r2SCAN meta-GGA gives TmIrSn (space group P-62m, no. 189) a mean screening shift of the Ir 4f7/2 core level of 0.28 eV.